ScAl3N4 (space group Cm), N vacancy, site 2a at 0.3 0 0.29 | DD-RSH-CAM (remark: further charges may be stable) | charge-state transition level (0/−) referenced to the VBM 4.88 eV | charge-state transition level (0/−) under the CBM 0.76 eV | charge-state transition level (−/2−) referenced to the VBM 5.56 eV | charge-state transition level (−/2−) under the CBM 0.09 eV
SrSF (space group Cmce, No. 64), interstitial hydrogen atom | DD-RSH-CAM | charge-state transition level (+/−) referenced to the VBM 1.23 eV | charge-state transition level (+/−) under the CBM 2.67 eV
PbSb2O6-type calcium metaantimonate (space group P-31m, No. 162), tungsten incorporated on the antimony sublattice | DD-RSH-CAM | charge-state transition level (+/0) referenced to the VBM 4.44 eV
Bi2O2S (bismuth oxysulfide) (space group I4/mmm, No. 139), sulfur vacancy | r2SCAN with HSE06 band edges (remark: further charges may be stable; By its imaginary polar vibration the perfect crystal would distort at 0 K, and these numbers are for the undistorted form) | charge-state transition level (2+/+) referenced to the VBM 1.55 eV | charge-state transition level (2+/+) under the CBM 0.00 eV | charge-state transition level (+/0) referenced to the VBM 1.55 eV | charge-state transition level (+/0) under the CBM 0.00 eV
Cs2ZnAt4 (space group P21/m), At vacancy, site 4f at 0.45 0.51 0.71 | DD-RSH-CAM (remark: further charges may be stable) | charge-state transition level (+/−) referenced to the VBM 3.03 eV | charge-state transition level (+/−) under the CBM 1.21 eV
β-Ga2O3 (space group C2/m), Al on Ga's site next to Li on Ga's site | HSE06 hybrid DFT | charge-state transition level (+/0) referenced to the VBM 1.12 eV | charge-state transition level (+/0) under the CBM 3.06 eV | charge-state transition level (0/−) referenced to the VBM 1.34 eV | charge-state transition level (0/−) under the CBM 2.85 eV | charge-state transition level (−/2−) referenced to the VBM 1.58 eV | charge-state transition level (−/2−) under the CBM 2.61 eV
4H-silicon carbide (space group P63mc, No. 186), interstitial tantalum atom | r2SCAN with HSE06 band edges | charge-state transition level (2+/+) referenced to the VBM 1.75 eV | charge-state transition level (2+/+) under the CBM 1.39 eV | charge-state transition level (+/0) referenced to the VBM 2.49 eV | charge-state transition level (+/0) under the CBM 0.65 eV | charge-state transition level (0/−) referenced to the VBM 2.83 eV | charge-state transition level (0/−) under the CBM 0.31 eV
amorphous O71.43Ta28.57, interstitial copper atom, site average | HSE06 hybrid DFT (remark: this method failed its lab check; a learned potential made the glass) | charge-state transition level (3+/2+) referenced to the VBM 0.59 eV | charge-state transition level (3+/2+) under the CBM 4.29 eV | charge-state transition level (2+/+) referenced to the VBM 2.48 eV | charge-state transition level (2+/+) under the CBM 2.40 eV
Sc2TeO6 (space group P42/mnm), Te on Sc's site | r2SCAN with HSE06 band edges (remark: further charges may be stable) | charge-state transition level (3+/+) referenced to the VBM 1.77 eV | charge-state transition level (3+/+) under the CBM 2.58 eV
K2ThSeS2 (space group C2/m, No. 12), interstitial hydrogen atom | HSE06 hybrid DFT | charge-state transition level (+/−) referenced to the VBM 2.22 eV | charge-state transition level (+/−) under the CBM 1.45 eV
Al2Si2O7 (space group C2/c, No. 15), silicon self-interstitial | HSE06 hybrid DFT | charge-state transition level (4+/2+) referenced to the VBM 3.05 eV | charge-state transition level (4+/2+) under the CBM 4.14 eV | charge-state transition level (2+/0) referenced to the VBM 4.52 eV | charge-state transition level (2+/0) under the CBM 2.67 eV | charge-state transition level (0/−) referenced to the VBM 5.09 eV | charge-state transition level (0/−) under the CBM 2.09 eV
ordered Ga0.5Al0.5P (space group P-4m2, No. 115), interstitial hydrogen atom | DD-RSH-CAM | charge-state transition level (+/−) referenced to the VBM 1.33 eV | charge-state transition level (+/−) under the CBM 1.07 eV
In2TeO6 (indium tellurate) (space group P321, No. 150), tellurium-on-indium antisite defect, crystallographic site 3f, (x, y, z) = (0.71, 0, 0.5) | r2SCAN with HSE06 band edges (remark: further charges may be stable) | charge-state transition level (3+/+) referenced to the VBM 1.90 eV | charge-state transition level (3+/+) under the CBM 1.19 eV
2H-aluminum nitride, lithium incorporated on the aluminum sublattice | PBE0 | charge-state transition level (+/0) referenced to the VBM 0.85 eV | charge-state transition level (0/−) referenced to the VBM 1.47 eV | charge-state transition level (−/2−) referenced to the VBM 2.18 eV
2H-tungsten diselenide (space group P63/mmc, No. 194), antimony incorporated on the tungsten sublattice | r2SCAN+rVV10 with HSE06 band edges | charge-state transition level (0/−) referenced to the VBM 0.52 eV | charge-state transition level (0/−) under the CBM 0.98 eV | charge-state transition level (−/2−) referenced to the VBM 1.38 eV | charge-state transition level (−/2−) under the CBM 0.12 eV
Ba2CaWO6 (barium calcium tungstate) (space group I4/m, No. 87), lanthanum incorporated on the barium sublattice | r2SCAN with HSE06 band edges (remark: further charges may be stable) | charge-state transition level (+/0) referenced to the VBM 3.71 eV | charge-state transition level (+/0) under the CBM 0.61 eV
Sr2CaO3 (space group P-3m1, No. 164), europium incorporated on the calcium sublattice | HSE06 hybrid DFT | charge-state transition level (+/0) referenced to the VBM 3.36 eV | charge-state transition level (+/0) under the CBM 1.51 eV
α-gallium nitride, complex formed by lithium incorporated on the gallium sublattice and beryllium incorporated on the gallium sublattice | HSE06 hybrid DFT (remark: the host may rearrange around Be_Ga–Li_Ga(+1); the host may rearrange around Be_Ga–Li_Ga(0)) | charge-state transition level (+/0) referenced to the VBM 0.19 eV | charge-state transition level (+/0) under the CBM 3.01 eV
Zn2TeSe (space group P-4m2), N on Te's site | HSE06 hybrid DFT | charge-state transition level (0/−) referenced to the VBM 0.07 eV | charge-state transition level (0/−) under the CBM 1.91 eV
MgZnSeS (space group R3m, No. 160), zinc vacancy | DD-RSH-CAM (remark: further charges may be stable) | charge-state transition level (−/2−) referenced to the VBM 1.59 eV | charge-state transition level (−/2−) under the CBM 2.27 eV
Li2TaNbO6 (space group R3, No. 146), titanium incorporated on the tantalum sublattice | r2SCAN with HSE06 band edges | charge-state transition level (3+/2+) referenced to the VBM 1.02 eV | charge-state transition level (3+/2+) under the CBM 4.08 eV
amorphous Al20La20O60, interstitial silver atom, site average | r2SCAN meta-GGA (remark: the same calculation in HSE06 failed its lab check; a learned potential made the glass) | charge-state transition level (2+/+) referenced to the VBM 0.28 eV | charge-state transition level (+/0) referenced to the VBM 3.26 eV | charge-state transition level (0/−) referenced to the VBM 2.84 eV | charge-state transition level (+/−) referenced to the VBM 3.05 eV
NbO(AsO4) (space group P4/n, No. 85), nickel incorporated on the niobium sublattice | r2SCAN with HSE06 band edges (remark: further charges may be stable) | charge-state transition level (2+/+) referenced to the VBM 1.00 eV | charge-state transition level (2+/+) under the CBM 3.83 eV | charge-state transition level (+/0) referenced to the VBM 1.33 eV | charge-state transition level (+/0) under the CBM 3.50 eV | charge-state transition level (0/−) referenced to the VBM 2.00 eV | charge-state transition level (0/−) under the CBM 2.84 eV
Sc2TeS2 (space group Immm, No. 71), magnesium incorporated on the scandium sublattice | HSE06 hybrid DFT (remark: further charges may be stable) | charge-state transition level (0/−) referenced to the VBM 0.01 eV | charge-state transition level (0/−) under the CBM 1.52 eV